Computed values

- Bi2Te3-type diindium tritelluride in R-3m, rhombohedral: GGA-PBE volume of the unit cell (hexagonal axes) 473.5 Å³, number of formula units Z 3
- FeRu3Ga12 in Amm2: PET-MAD-S 1.6 (machine-learned potential) cell volume 546.0 Å³, number of atoms in the cell 32, volume per atom 17.06 Å³
- Co10GeB3 in Fm-3m, cubic: r²SCAN unit-cell volume (Z = 8) 1103 Å³
- Mg4IrPtSi2 in P-6m2: GGA-PBEsol cell volume 132.8 Å³, number of formula units Z 1, volume per atom 16.60 Å³
- S8I in P-1, triclinic: r2SCAN+rVV10 volume of the unit cell (18 atoms) 515.5 Å³
- Ge5S2Se3 in Immm, orthorhombic: GGA-PBE cell volume V 438.0 Å³, number of formula units Z 2
- RhSCl in F-43m, cubic: r²SCAN volume of the unit cell (Z = 16) 1014 Å³
- MgYAu2Zn2 in P-3m1, trigonal: HSE12s unit cell volume (Z = 1) 116.0 Å³, volume per atom 19.34 Å³
- Mg6SnO8 in Fm-3m, cubic: MS1 unit cell volume 626.3 Å³, number of atoms in the cell 60
- Zn7(CN2)6(OH)F in Cm, monoclinic: r2SCAN+rVV10 cell volume (Z = 2) 711.2 Å³
- NaFe5O8 in C2/m, monoclinic: r2SCAN+U unit cell volume 304.1 Å³, number of formula units Z 2
- BaScCuTe3 in Cmcm, orthorhombic: MACE-MPA-0 (machine-learned potential) cell volume V 715.0 Å³, number of formula units Z 4
- thallium copper carbonate in P21/c, monoclinic: r²SCAN volume of the conventional unit cell 634.0 Å³, number of atoms in the cell 44, volume per atom 14.41 Å³
- AgCd2AlS4 in I-42m, tetragonal: PET-OMat-S (machine-learned potential) cell volume 381.3 Å³, number of formula units Z 2
- NbNiSi in Pnma, orthorhombic: r²SCAN volume of the unit cell (Z = 4) 160.7 Å³
- TaVN in P4/nmm, tetragonal: RPBE cell volume V 71.58 Å³, number of formula units Z 2
- Ta5AgIn4 in P4/mmm, tetragonal: r²SCAN cell volume 189.5 Å³, number of formula units Z 1
- Pb3SnCd2S6 in P-3m1: MACE-MPA-0 (machine-learned potential) volume of the conventional unit cell (Z = 2) 587.4 Å³, volume per atom 24.48 Å³
- Ni3Cu3In2 in Pmm2: r²SCAN unit cell volume 105.5 Å³, number of atoms in the cell 8
- Ag26HgF27 in Fm-3m, cubic: HSE unit cell volume 3385 Å³, number of formula units Z 4, volume per atom 15.67 Å³
- SrMnWO6 in P21/c, monoclinic: r2SCAN+U volume of the conventional unit cell 433.4 Å³, number of formula units Z 4
- CoPd3Ge2Si2 in Pm: GGA-PBEsol cell volume V (Z = 1) 115.1 Å³, volume per atom 14.39 Å³
- Mg2RuInGa2 in C2/m: HSE volume of the unit cell (12 atoms) 216.4 Å³
- B2 TiFe: PBE+D3 cell volume 24.88 Å³, number of atoms in the cell 2
- Ta2VC3 in P-3m1, trigonal: PET-OMAD-S (machine-learned potential) volume of the unit cell (6 atoms) 61.36 Å³, volume per atom 10.23 Å³
- Ba2ZrO2Se2 in I4/mmm: mBEEF unit cell volume (Z = 2) 320.5 Å³
- VSbSe in C2/m, monoclinic: r2SCAN+rVV10 unit-cell volume (12 atoms) 281.9 Å³, volume per atom 23.49 Å³
- lanthanum trifluoride in P63/mmc, hexagonal: HSE unit-cell volume 110.3 Å³, number of formula units Z 2
- Mg3Sb2 in P-3m1: BLYP unit cell volume 138.8 Å³, number of formula units Z 1
- SbS in F-43m, cubic: LDA unit cell volume 242.4 Å³, number of atoms in the cell 8
- ordered K2.5Na0.5Sb in P3m1, trigonal: r²SCAN unit cell volume 328.5 Å³, number of atoms in the cell 8, volume per atom 41.06 Å³
- ordered HfSe0.5S0.5 in Imma, orthorhombic: r²SCAN unit-cell volume 301.8 Å³, number of atoms in the cell 16